Simulation summary

- W3Mo2 (R-3m): GGA-PBEsol mean density of states in a window of roughly ±0.2 eV centred on E_F 0.492 states/eV per atom, Drude plasma energy ħω_p averaged over directions 7.929 eV, in-plane Drude plasma frequency 7.933 eV, Drude plasma frequency for light polarized along c 7.922 eV, (ρλ)_avg over directions 7.279 10⁻¹⁶ Ω m², in-plane ρ_0 × λ (⊥ c) 7.242 10⁻¹⁶ Ω m²
- tetragonal Ti-Pd compound TiPd2 (I4/mmm): GGA-PBE mean density of states in a window of roughly ±0.2 eV centred on E_F 0.715 states/eV per atom, mean Fermi velocity ⟨v_F⟩ 3.165 10⁵ m/s, Drude plasma energy ħω_p averaged over directions 4.329 eV, in-plane Drude plasma frequency 4.783 eV, Drude plasma frequency for light polarized along c 3.235 eV, (ρλ)_avg over directions 11.35 10⁻¹⁶ Ω m²
- L12 TaCo3 (Pm-3m): r²SCAN mean density of states in a window of roughly ±0.2 eV centred on E_F 0.717 states/eV per atom, mean Fermi velocity ⟨v_F⟩ 2.935 10⁵ m/s
- tetragonal platinum silicide (Pt2Si) (I4/mmm), (001)-plane biaxial strain: -1%: DFT-LDA mean density of states in a window of roughly ±0.2 eV centred on E_F 0.237 states/eV per atom, mean Fermi velocity ⟨v_F⟩ 11.08 10⁵ m/s, ΔE vs. the undeformed cell 3.645 meV atom⁻¹, average in-plane stress (σ_xx + σ_yy)/2 (tensile > 0) -3.890 GPa
- NiCuAl (Imm2): DFT-LDA mean density of states in a window of roughly ±0.2 eV centred on E_F 0.446 states/eV per atom, mean Fermi velocity ⟨v_F⟩ 6.412 10⁵ m/s, G_VRH 56.15 GPa, Young's modulus (Voigt–Reuss–Hill average) 152.7 GPa, VRH Poisson's ratio 0.360, longitudinal acoustic velocity (polycrystalline average) 5.939 km/s
- tetragonal nickel selenide (NiSe) (P4/nmm), atomically thin sheet, 3-layer: DFT-LDA mean density of states in a window of roughly ±0.2 eV centred on E_F 1.111 states/eV per atom
- trigonal titanium tantalum carbide (TiTaC) (P3m1): revPBE mean density of states in a window of roughly ±0.2 eV centred on E_F 1.001 states/eV per atom, mean Fermi velocity ⟨v_F⟩ 2.589 10⁵ m/s
- hcp Mg, (10-10)-plane biaxial strain: +4.5%: GGA-PBE mean density of states in a window of roughly ±0.2 eV centred on E_F 0.419 states/eV per atom, mean Fermi velocity ⟨v_F⟩ 10.11 10⁵ m/s, Drude plasma energy ħω_p averaged over directions 8.051 eV, (ρλ)_avg over directions 9.388 10⁻¹⁶ Ω m², average in-plane stress (σ_xx + σ_yy)/2 (tensile > 0) 2.320 GPa
- cobalt iodide (CoI2), atomically thin sheet, parallel-stacked bilayer with I directly above non-interfacial I: rev-vdW-DF2 mean density of states in a window of roughly ±0.2 eV centred on E_F 0.873 states/eV per atom, spin polarisation in the vicinity of the Fermi level 98.32 %, maximum local spin moment 0.899 μ_B
- cubic NbC: DFT-LDA mean density of states in a window of roughly ±0.2 eV centred on E_F 0.364 states/eV per atom, mean Fermi velocity ⟨v_F⟩ 8.053 10⁵ m/s, Drude plasma energy ħω_p averaged over directions 7.514 eV, (ρλ)_avg over directions 7.097 10⁻¹⁶ Ω m²
- rhombohedral As2 B1 In1 (R3m), constrained to the GaBAs2 lattice: LAK mean density of states in a window of roughly ±0.2 eV centred on E_F 0.051 states/eV per atom
- TiGa2 (I4/mmm): r²SCAN mean density of states in a window of roughly ±0.2 eV centred on E_F 0.578 states/eV per atom, mean Fermi velocity ⟨v_F⟩ 4.868 10⁵ m/s, Drude plasma energy ħω_p averaged over directions 5.468 eV, in-plane Drude plasma frequency 6.013 eV, Drude plasma frequency for light polarized along c 4.168 eV, (ρλ)_avg over directions 9.934 10⁻¹⁶ Ω m²
- rock-salt ScP (Fm-3m): r²SCAN mean density of states in a window of roughly ±0.2 eV centred on E_F 0.104 states/eV per atom, Drude plasma energy ħω_p averaged over directions 2.694 eV, (ρλ)_avg over directions 49.33 10⁻¹⁶ Ω m²
- tetragonal hafnium tungsten oxide (HfWO4) (P4/mmm): DFT-LDA mean density of states in a window of roughly ±0.2 eV centred on E_F 0.676 states/eV per atom
- cubic Sc-Ag-Al compound ScAg2Al (Fm-3m): GGA-PBEsol mean density of states in a window of roughly ±0.2 eV centred on E_F 0.397 states/eV per atom, mean Fermi velocity ⟨v_F⟩ 5.892 10⁵ m/s, G_VRH 32.33 GPa, Young's modulus (Voigt–Reuss–Hill average) 88.15 GPa, elastic tensor component C11 124.2 GPa, elastic tensor component C12 98.87 GPa
- HfVNbS6 (P3m1), on the lattice of HfZrNbS6: PBE+D3(BJ) mean density of states in a window of roughly ±0.2 eV centred on E_F 0.466 states/eV per atom, spin polarisation in the vicinity of the Fermi level 44.07 %, maximum local spin moment 1.181 μ_B